First-principles data

Calculations on BaLaMnH6 (space group #216) with r²SCAN yield an energy separation between the two highest valence bands of 0.00 eV. With r2SCANh, we obtain for In3Ga5P2As6 (space group R3m) a calculated minimum direct band gap of 0.813 eV.